DFT results

crystal, space group, theory, volume [Å³ per atom]
Au1 C2 Cu1 V4, No. 187, r2SCAN meta-GGA, 11.8
zinc blende BeSe, No. 216, r²SCAN+rVV10, 17.1